Calculated properties

K$_{2}$TcI$_{4}$Cl$_{2}$ (C2/m) / r2SCAN+rVV10 / m*$_{DOS}$ (electrons): 7.0 m0 / conduction band effective density of states N$_{c}$ at 300 K: 4.7e+20 per cm³ / energy separation to the next conduction band of the same spin: 0.05 eV / effective hole mass: 0.85 m0 / hole DOS mass m$_{dh}$: 1.3 m0 / N$_{v}$ at 300 K: 3.6e+19 per cm³